With mBEEF, we obtain for BaGaOP (space group P3m1) a cell volume V of 87.74 Å³ and a number of formula units Z of 1.
With HSE12s+SOC, we obtain for Au2BaSc (space group P4/mmm) a cell volume (Z = 1) of 98.40 Å³.
Calculations on ThNiH3 (space group Cmcm) with r2SCAN yield a volume of the unit cell of 208.0 Å³, a number of formula units Z of 4 and a volume per atom of 10.40 Å³.
Calculations on Cu3Li5S4 (space group P3m1) with r2SCANh yield a cell volume (12 atoms) of 167.2 Å³.
With PBEsol, we obtain for CaKP (space group P4/nmm) a cell volume V (Z = 2) of 181.9 Å³.
Calculations on BaO6PbSn2 (space group P4/mmm) with r2SCAN yield a unit cell volume (Z = 1) of 138.7 Å³ and a volume per atom of 13.87 Å³.
With r2SCAN, we obtain for Hf2O9SnSr3 (space group P4/mmm) a unit cell volume of 205.5 Å³ and a number of formula units Z of 1.
Calculations on BiMg2S (space group R-3m) with SevenNet-l3i5 (machine-learned potential) yield a volume of the conventional unit cell (hexagonal axes, 12 atoms) of 273.1 Å³.
Calculations on Hf2RuPdP2 (space group P-4m2) with B1WC yield a unit cell volume (6 atoms) of 102.8 Å³ and a volume per atom of 17.13 Å³.
Calculations on MnFe2CoNi8 (space group Pmm2) with MEAM (force field) yield a volume of the conventional unit cell (12 atoms) of 135.0 Å³ and a volume per atom of 11.25 Å³.
With r2SCAN, we obtain for B6TaW (space group P63/mmc) a volume of the conventional unit cell (Z = 2) of 151.0 Å³ and a volume per atom of 9.440 Å³.
With HISS, we obtain for CoGe2NiTiZr (space group Pm) a volume of the unit cell (Z = 2) of 171.3 Å³ and a volume per atom of 14.27 Å³.